Simulation summary

Tl3ErSb2S6 [C2/m] by r2SCAN+rVV10 → principal component of the electric field gradient at the antimony site -0.74 ×10²¹ V/m², antimony electric field gradient (EFG) asymmetry parameter 0.04, Sb quadrupolar coupling constant CQ (absolute value) 9.77 MHz, max. NQR freq. (Sb) 2.93 MHz
CaYCuSe3 [P21/m] by r²SCAN → principal component of the electric field gradient at the copper site 1.24 ×10²¹ V/m², copper electric field gradient (EFG) asymmetry parameter 0.37, Cu quadrupolar coupling constant CQ (absolute value) 6.60 MHz, max. NQR freq. (Cu) 3.37 MHz
KEuMnH6 [F-43m] by r²SCAN → principal component of the electric field gradient at the potassium site -0.61 ×10²¹ V/m², potassium electric field gradient (EFG) asymmetry parameter 0.35, K quadrupolar coupling constant CQ (absolute value) 0.886 MHz, max. NQR freq. (K) 0.452 MHz, principal component of the electric field gradient at the europium site -3.34 ×10²¹ V/m², europium electric field gradient (EFG) asymmetry parameter 0.01
Y2CrRuO7 [Imma] by r2SCAN+U → principal component of the electric field gradient at the chromium site -2.72 ×10²¹ V/m², chromium electric field gradient (EFG) asymmetry parameter 0.27, Cr quadrupolar coupling constant CQ (absolute value) 9.88 MHz, max. NQR freq. (Cr) 5.00 MHz, principal component of the electric field gradient at the ruthenium site 8.03 ×10²¹ V/m², ruthenium electric field gradient (EFG) asymmetry parameter 0.24
C14H15ClHg2I2N2OS [P-1] by r2SCAN+rVV10 → principal component of the electric field gradient at the oxygen site 16.4 ×10²¹ V/m², oxygen electric field gradient (EFG) asymmetry parameter 0.28, O quadrupolar coupling constant CQ (absolute value) 10.1 MHz, max. NQR freq. (O) 2.99 MHz, principal component of the electric field gradient at the sulfur site -19.4 ×10²¹ V/m², sulfur electric field gradient (EFG) asymmetry parameter 0.32
Sc4IrSb [P21/m] by r²SCAN → principal component of the electric field gradient at the antimony site 15.7 ×10²¹ V/m², antimony electric field gradient (EFG) asymmetry parameter 0.21, Sb quadrupolar coupling constant CQ (absolute value) 206 MHz, max. NQR freq. (Sb) 61.2 MHz
ScMg2Ag8 [C2/m] by r²SCAN → principal component of the electric field gradient at the scandium site -0.76 ×10²¹ V/m², scandium electric field gradient (EFG) asymmetry parameter 0.17, Sc quadrupolar coupling constant CQ (absolute value) 4.07 MHz, max. NQR freq. (Sc) 0.869 MHz, principal component of the electric field gradient at the magnesium site 0.38 ×10²¹ V/m², magnesium electric field gradient (EFG) asymmetry parameter 0.54
Nb3B2S [P63/mmc] by r²SCAN → principal component of the electric field gradient at the boron site 0.35 ×10²¹ V/m², boron electric field gradient (EFG) asymmetry parameter 0.00, B quadrupolar coupling constant CQ (absolute value) 0.347 MHz, max. NQR freq. (B) 0.174 MHz, principal component of the electric field gradient at the sulfur site 1.99 ×10²¹ V/m², sulfur electric field gradient (EFG) asymmetry parameter 0.00
Y2Mo4Cu3C3 [C2/c] by r²SCAN → principal component of the electric field gradient at the yttrium site 9.76 ×10²¹ V/m², yttrium electric field gradient (EFG) asymmetry parameter 0.21
Mn2IrO6 [Pnnm] by r2SCAN+U → principal component of the electric field gradient at the manganese site 3.54 ×10²¹ V/m², Mn quadrupolar coupling constant CQ (absolute value) 28.3 MHz, max. NQR freq. (Mn) 8.45 MHz
Ni5IrGe2 [Pbam] by r²SCAN → principal component of the electric field gradient at the germanium site 2.92 ×10²¹ V/m², germanium electric field gradient (EFG) asymmetry parameter 0.35, Ge quadrupolar coupling constant CQ (absolute value) 13.8 MHz, max. NQR freq. (Ge) 2.28 MHz
LuOsB4 [Pbam] by r²SCAN → principal component of the electric field gradient at the lutetium site 8.50 ×10²¹ V/m², lutetium electric field gradient (EFG) asymmetry parameter 0.41, Lu quadrupolar coupling constant CQ (absolute value) 717 MHz, max. NQR freq. (Lu) 151 MHz